DFT results

Q: What does SevenNet-0 (machine-learned potential) give for AgSnTa<sub>6</sub> [Pm-3]?
A: The conventional cell volume (Z = 1) is 149.1 Å³.

Q: What does r2SCAN give for HoNbGe [P4/nmm]?
A: The conventional cell volume is 125.2 Å³ and the number of atoms in the cell is 6.

Q: What does mBEEF give for Cu<sub>6</sub>NbTi<sub>2</sub> [P6/mmm]?
A: The conventional cell volume (Z = 1) is 117.6 Å³.

Q: What does SevenNet-0 (machine-learned potential) give for CoPd<sub>2</sub>Sn [F-43m]?
A: The conventional cell volume (16 atoms) is 249.3 Å³.

Task: estimate the r2SCAN result for Ba<sub>2</sub>HIr [P3m1].
Answer: conventional cell volume (4 atoms) 130.8 Å³

Q: What does SevenNet-l3i5 (machine-learned potential) give for β-Ag2Te [P21/c]?
A: The conventional cell volume is 281.8 Å³ and the number of atoms in the cell is 12.

Task: estimate the HSE06 result for Ca<sub>2</sub>MgO<sub>8</sub>V<sub>2</sub> [R-3m].
Answer: conventional cell volume (hexagonal axes, Z = 3) 488.1 Å³

Q: What does SevenNet-l3i5 (machine-learned potential) give for NbO<sub>6</sub>ScSr<sub>2</sub> [P4/mmm]?
A: The conventional cell volume (Z = 1) is 137.9 Å³.

Task: estimate the PET-OMat-S (machine-learned potential) result for MnO<sub>4</sub>Ta [C2/m].
Answer: conventional cell volume 319.2 Å³ and number of atoms in the cell 24

Q: What does PBEsol give for Al<sub>4</sub>AuNi<sub>2</sub> [R-3m]?
A: The conventional cell volume (hexagonal axes) is 324.0 Å³ and the number of formula units Z is 3.

Task: estimate the LDA result for AlIn<sub>3</sub>N<sub>6</sub>Sc<sub>2</sub> [C2/m].
Answer: conventional cell volume 268.1 Å³, number of atoms in the cell 24 and volume per atom 11.17 Å³

Task: estimate the PBEsol result for AgLi<sub>3</sub> [P6<sub>3</sub>/mmc].
Answer: conventional cell volume 130.7 Å³ and number of atoms in the cell 8

Q: What does PBEsol give for C<sub>4</sub>Ca<sub>3</sub>MgN<sub>8</sub> [R-3m]?
A: The conventional cell volume (hexagonal axes, Z = 3) is 640.0 Å³.

Task: estimate the r2SCAN+rVV10 result for sodium yttrium oxide [P3m1].
Answer: conventional cell volume (Z = 5) 274.2 Å³

Q: What does PBEsol give for IrMgRhSc [F-43m]?
A: The conventional cell volume (16 atoms) is 246.7 Å³ and the volume per atom is 15.42 Å³.

Q: What does PET-OMat-S (machine-learned potential) give for HfMo<sub>3</sub>V<sub>4</sub> [P4/mmm]?
A: The conventional cell volume (8 atoms) is 121.6 Å³ and the volume per atom is 15.20 Å³.

Q: What does r2SCAN give for Ba4MgAu3 [Pmm2]?
A: The conventional cell volume (8 atoms) is 288.7 Å³ and the volume per atom is 36.09 Å³.

Task: estimate the HSE06 result for ordered LiMg<sub>0.5</sub>Cd<sub>0.5</sub>As [P-4m2].
Answer: conventional cell volume 120.4 Å³ and number of atoms in the cell 6

Task: estimate the rev-vdW-DF2 result for SnTa<sub>2</sub>Te<sub>6</sub> [P-1].
Answer: conventional cell volume 259.0 Å³ and number of formula units Z 1

Task: estimate the MS0 result for AgAl [P4/mmm].
Answer: conventional cell volume (2 atoms) 32.38 Å³

Task: estimate the HISS+SOC result for Sc4Nb4Sn3Ge [I4mm].
Answer: conventional cell volume 499.4 Å³, number of formula units Z 2 and volume per atom 20.81 Å³

Q: What does PBEsol give for Ba2Sb2AsP3 [P1]?
A: The conventional cell volume is 216.2 Å³ and the number of formula units Z is 1.

Q: What does MS2 give for titanium monoselenide [P-6m2]?
A: The conventional cell volume (Z = 1) is 33.73 Å³ and the volume per atom is 16.87 Å³.

Q: What does PBE give for Br<sub>2</sub>Cl<sub>4</sub>Hg [P2/m]?
A: The conventional cell volume (7 atoms) is 244.7 Å³ and the volume per atom is 34.95 Å³.